Simulation summary

At the r²SCAN level, the (101) face of NiYB4 (space group I4/mmm, #139) (terminated by half a plane of B over 4 B) shows a work function φ of 5.4 eV.

At the LAK level, InCuAg (space group P-6m2, #187) (at 9 GPa) shows a density of states N(E) averaged over approximately EF ± 0.4 eV of 0.186 states/eV per atom.

At the r²SCAN level, TaRhPt3 (space group C2/c) shows a calculated band-gap energy (incl. SOC) of 0.00 eV.

At the r²SCAN level, Sn2In4Hg2Mn (space group P2/m, #10) shows a bulk modulus of 45 GPa.

At the r²SCAN level, the (100) surface of Pd (space group Fm-3m) (ending in Pd over Pd) shows a γ_surf of 1.8 J m-2. When Pd (fcc, Fm-3m) is measured, the mean surface energy is 2.1 J/m².

According to r²SCAN, the (100) face of Al3Co4Ta (space group I4/mmm, #139) (8.2 Å film) has a γ_surf of 2.4 J m-2.

According to PET-OMat-S (machine-learned potential), KNa2ZnH5 (space group Immm) has an E_f of -0.1 eV per atom.

At the r²SCAN level, Ba3Ag2Au4 (space group C2/m) shows a second-order elastic constant C11 of 68.5 GPa, a second-order elastic constant C12 of 43.3 GPa, a second-order elastic constant C13 of 27.8 GPa, a second-order elastic constant C22 of 86.7 GPa, a second-order elastic constant C23 of 43.0 GPa and a second-order elastic constant C33 of 70.2 GPa.

According to r²SCAN, AgPd2Mg6 (space group P-3m1, #164) has a reflectance trough wavelength of 620 nm and a reflectance R(λ_dip) of 57 %.

According to HSE, NaNdS2O8 (space group P-1, #2) has a high-frequency dielectric constant ε∞ of 2.62, a refraction index of 1.62, a linear birefringence of 0.051, a sub-bandgap reflectance of 0.056 and a clamped-ion polarisability of 12.8 Å³ per formula unit.

According to r²SCAN, SnIn4Sb (space group P4mm, #99) (remark: without LO-TO splitting) has a highest optical phonon frequency at Γ of 123 cm-1.

According to r2SCAN+rVV10, C13H14Br2Ti (space group C2/c, #15) has a pressure derivative of the band gap of -56.4 meV/GPa, a calculated band-gap deformation potential dE_g/d ln V of 0.64 eV, a calculated rate of change of the minimum vertical gap with the natural logarithm of volume of 0.60 eV and a modulus of hydrostatic compression of 11.3 GPa.